| crystal | symmetry | method | computed E_g^dir [eV] |
|---|---|---|---|
| monoclinic Li3FeCr3O8 | C2/m | r2SCAN+U | 0.07 |